Computed values

When NdCo4B4 (P42/n) is calculated with DFT (r2SCAN), the cell volume V (18 atoms) is 186.5 Å³. When Nb2Ir2GeSi (Pm) is calculated with DFT (r2SCAN), the cell volume V is 421.9 Å³ and the number of formula units Z is 4. When CdPbBi2 (R-3m) is calculated with DFT (PBE), the cell volume V (hexagonal axes) is 386.6 Å³ and the number of formula units Z is 3. We ran r²SCAN+SOC on Zn7Rh2 (P-31m) and found that its cell volume V (Z = 1) is 124.9 Å³ and its volume per atom is 13.88 Å³.